Simulation summary

formula & method & remark & interlayer binding energy [meV/Å^2] & interlayer separation [Å] & interlayer dipole step [eV] \\
\hline
vertical In2Se3-oct/SnS heterostructure of monolayers & r²SCAN+rVV10 & unreliable, as it has next to no gap & 17.8 & 3.29 & 0.736 \\